Calculated properties

[r2SCAN+rVV10] Bi8Se3 [R-3m], (10-11) surface, ending in Se over Bi, Bi and Bi: work function = 4.41 eV
[r2SCAN meta-GGA] CdLiNaO4Ti [I-4, tetragonal], ε_biax = -3% in the (001) plane: lowest optical phonon at the zone centre (negative if imaginary) = 131.3 cm⁻¹, mean electronic relative permittivity = 3.377, long-wavelength refractive index (mean over directions) = 1.838, birefringence (extraordinary less ordinary index) = 0.088